Computed values

crystal, symmetry, method, result
Pd₂Ge, P4/nmm, r²SCAN+SOC, N(E) within ~0.4 eV of EF 0.199 states/eV per atom
Cu₂Pd₂Sc, C2/m, r2SCAN meta-GGA, CIELAB lightness L* 76; a* coordinate in CIELAB color space -1; b* value 1; C* value in CIELAB color space 1
Ga₃La₂Ge, P-6m2, r2SCAN meta-GGA, average volume per atom 24 Å³/atom
CrRh, Pmma, PBEsol+SOC, N(E) within ~0.2 eV of EF 1.002 states/eV per atom